Calculated properties

1. Dy2BiN [P4/nmm]: r²SCAN conventional cell volume (Z = 2) 186.2 Å³, volume per atom 23.27 Å³
2. NiCu2Au [P2/m]: EAM (force field) conventional cell volume (Z = 2) 104.2 Å³, volume per atom 13.02 Å³
3. PaIn [P-6m2]: r²SCAN conventional cell volume (2 atoms) 49.32 Å³
4. Lu2Si2S7 [C2/m]: SevenNet-0 (machine-learned potential) conventional cell volume (Z = 2) 533.5 Å³